DFT results

At the r2SCAN meta-GGA level, triclinic Cr₅F₁₂ [P1̄] shows a density of 3.66 g/cm³ and a cohesion energy of 4.49 eV atom⁻¹.
According to DFT (PBEsol), K4BeSb2 [R-3m] (remark: doubtful) has a mh* (harmonic average over directions) of 1.687 mₑ.
According to r2SCAN meta-GGA, rhombohedral BaTeF₆ [R3̄m] has a density of 4.91 g/cm³, a signed distance to the hull of all other phases (positive above) of 103 meV per atom and a cohesion energy of 4.12 eV atom⁻¹.
According to r2SCAN+rVV10, tetragonal InSn₂Br₅ [I4/mcm] has a density of 5.12 g/cm³, a signed distance to the hull of all other phases (positive above) of 0 meV per atom and a cohesion energy of 2.94 eV atom⁻¹.
According to r2SCAN meta-GGA, trigonal Mg₃NiCuSb₃ [P3m1] has a density of 5.59 g/cm³, a cohesion energy of 3.05 eV atom⁻¹ and a density of states at the Fermi level of 0.416 per eV per atom.
According to r2SCAN+rVV10, tetragonal Ag₂HgGeTe₄ [I4̄] has a shear modulus of 14 GPa and an elastic modulus (E) of 37 GPa.
At the r2SCAN meta-GGA level, LiRhAl2 [Fm-3m] shows a shear modulus of 66 GPa and an elastic modulus (E) of 169 GPa.
According to r2SCAN, from the optical spectrum, rhombohedral Ni₁₂Zn₂P₇ [R3̄] has a Drude plasma energy ħω_p of 4.31 eV.
According to r2SCAN meta-GGA, tetragonal NiIr₅P [P4/mmm] has a maximum local moment m_max of 1.10 μB, a μ0M of 0.00 T, a magnitude of the spin polarization at the Fermi level of 0.0 % and an energy by which FM order is favored over the best competing order of -19.6 meV per magnetic atom.
At the r2SCAN meta-GGA level, Sr5CaAl2O8F2 [Fmm2] shows a computed min. direct gap of 5.52 eV.
At the r2SCAN+rVV10 level, PdPtBr4 [P42/m] shows a density of 6.17 g/cm³, a signed distance to the hull of all other phases (positive above) of 33 meV per atom and a cohesion energy of 3.06 eV atom⁻¹.
At the optB88-vdW level, rhombohedral TiMoC [R3m] shows a density of states N(E) averaged over approximately EF ± 0.2 eV of 0.765 states/eV per atom and a mean magnitude of the group velocity on the Fermi surface of 2.628 10⁵ m/s.